DFT results

Sn₃Zn₂MgO₆ (Fmm2) by r2SCAN -> unit cell volume 777.0 Å³, number of atoms in the cell 48
Fe₂K₂Rb₄O₅ (C2/m) by r²SCAN+U -> unit cell volume (Z = 2) 557.2 Å³
ZnAg2SiTe4 (I-42m) by PET-OMat-S+D3(BJ) (machine-learned potential) -> unit cell volume 469.7 Å³, number of formula units Z 2
ordered In₀.₅Ga₀.₅AlO₃ (Cm) by PBE+D3(BJ) -> unit cell volume 216.1 Å³, number of atoms in the cell 20
Ba₄Na₉O (R3) by r2SCAN -> unit cell volume (hexagonal axes, 42 atoms) 1857 Å³, volume per atom 44.21 Å³
tetragonal TiBaO₃ by PET-OMat-S (machine-learned potential) -> unit cell volume (Z = 1) 67.65 Å³
InWO4 (Cmmm) by r2SCAN -> unit cell volume 145.5 Å³, number of formula units Z 2, volume per atom 12.12 Å³
Ra3Sr3S2O4 (P-1) by PBEsol -> unit cell volume (Z = 1) 284.1 Å³, volume per atom 23.68 Å³
Ni₉Si (Cmmm) by r2SCAN -> unit cell volume (Z = 2) 210.0 Å³, volume per atom 10.50 Å³
CaSnO3 (C2/m) by r2SCAN -> unit cell volume (20 atoms) 275.0 Å³
monoclinic SrC₂ by PET-OMat-S (machine-learned potential) -> unit cell volume (Z = 4) 233.7 Å³
NbBaP₂ (R-3m) by r2SCAN -> unit cell volume (hexagonal axes, Z = 3) 271.0 Å³